Calculated properties

cubic LiLuCd2 in Fm-3m
functional: r2SCAN meta-GGA
unit cell volume (Z = 4): 342.9 Å³
volume per atom: 21.43 Å³

spinel cadmium indium sulfide
functional: HSE06+D3
unit cell volume: 1251 Å³
number of formula units Z: 8

hexagonal CsMo2Se2 in P-6m2
functional: r2SCAN meta-GGA
conventional cell volume (Z = 3): 468.4 Å³
volume per atom: 31.23 Å³

Li4ClF3 in Pm-3m
functional: DFT-LDA
volume of the conventional unit cell (Z = 1): 78.81 Å³

cubic YPdAu4 in F-43m
functional: WC
unit cell volume: 449.9 Å³
number of atoms in the cell: 24

tetragonal LaPt2GaSi in P4/nmm
functional: r2SCAN meta-GGA
cell volume V: 188.5 Å³
number of atoms in the cell: 10

cubic Rb2KAsF6 in Fm-3m
functional: r2SCAN meta-GGA
volume of the conventional unit cell: 749.6 Å³
number of atoms in the cell: 40
volume per atom: 18.74 Å³

tetragonal Co4P in P-421c
functional: r2SCAN meta-GGA
volume of the conventional unit cell: 111.1 Å³
number of formula units Z: 2
volume per atom: 11.11 Å³

Ta4V4FeCo3 in P422
functional: HSE06 hybrid DFT
unit cell volume: 331.9 Å³
number of formula units Z: 2

trigonal CrAlGe in P3212
functional: r2SCAN meta-GGA
unit cell volume (9 atoms): 132.2 Å³
volume per atom: 14.69 Å³

In2PAs in P-4m2
functional: DFT (PBE)
conventional cell volume: 112.0 Å³
number of atoms in the cell: 4
volume per atom: 27.99 Å³

orthorhombic In3Al2P3As2 in Imm2
functional: r²SCAN+rVV10
unit cell volume (20 atoms): 485.4 Å³

trigonal Rb2NiZn6 in P321
functional: DFT (PBEsol)
unit cell volume (27 atoms): 723.1 Å³

tetragonal MgYZn2Hg in I-4m2
functional: r²SCAN-L
cell volume: 205.2 Å³
number of formula units Z: 2

AgInGa5 in P4/mmm
functional: HSE06 hybrid DFT
unit cell volume (Z = 1): 142.6 Å³

rhombohedral CaHfN2 in R-3m
functional: SevenNet-0 (machine-learned potential)
cell volume V (hexagonal axes, Z = 3): 158.1 Å³